First-principles data

Task: estimate the DFT (r2SCAN) result for Ba1 O5 Ra2 Zr1 (Ima2).
Answer: unit-cell volume 712.1 Å³ and number of atoms in the cell 36

Q: What does PW91 give for L12 AuAg3 (Pm-3m)?
A: The unit-cell volume is 70.62 Å³, the number of formula units Z is 1 and the volume per atom is 17.65 Å³.